Calculated properties

r²SCAN predicts that hexagonal Ni3GaSn2 [P6/mmm, no. 191] has a volume of the unit cell (6 atoms) of 96.78 Å³.

r²SCAN predicts that tetragonal BaBe2N2 [I4/mcm, no. 140] has a unit cell volume of 268.8 Å³, a number of atoms in the cell of 20 and a volume per atom of 13.44 Å³.

r²SCAN predicts that orthorhombic TiWAs2 [Pmc2_1, no. 26] has a unit cell volume (Z = 2) of 133.5 Å³.

r²SCAN+U+rVV10 predicts that CoTa2O7 [P21/m] has a volume of the unit cell (Z = 2) of 223.0 Å³ and a volume per atom of 11.15 Å³.

r²SCAN gives LiF (lithium fluoride) a unit cell volume (Z = 4) of 63.52 Å³.

r²SCAN gives hexagonal Y3CHSe2 [P6_3/mmc, no. 194] a volume of the unit cell (14 atoms) of 262.5 Å³.

SevenNet-l3i5 (machine-learned potential) predicts that rosiaite (lead metaantimonate) has a unit-cell volume (Z = 1) of 137.6 Å³.

GGA-PBE predicts that trigonal Sn2Si3Ge5 [P3m1, no. 156] has a unit cell volume of 250.3 Å³ and a number of formula units Z of 1.

r²SCAN gives monoclinic Ta2Nb2Cr6CoNi [P2/m, no. 10] a cell volume V (Z = 1) of 160.4 Å³.

GGA-PBE predicts that rock-salt CrN [Fm-3m] (remark: not the ground state) has a cell volume (Z = 4) of 71.54 Å³ and a volume per atom of 8.942 Å³.

vdW-DF2 gives Zr8Co3Cu [C222] a conventional cell volume (Z = 2) of 471.7 Å³.

LDA predicts that cubic Y4PSe3 [Pm-3m, no. 221] has a cell volume of 177.0 Å³ and a number of atoms in the cell of 8.

r²SCAN gives CoGaS [Pmn21] a conventional cell volume of 85.39 Å³ and a number of atoms in the cell of 6.

PET-OMat-S (machine-learned potential) gives Zr4Co4ZnAg [C2/m] a cell volume V of 324.8 Å³ and a number of formula units Z of 2.

SevenNet-0 (machine-learned potential) gives Y3Fe5O12 [Ia-3d] a conventional cell volume of 1980 Å³, a number of atoms in the cell of 160 and a volume per atom of 12.38 Å³.

r²SCAN gives MgLaAgSi2 [I-4m2] a volume of the conventional unit cell (Z = 2) of 204.2 Å³.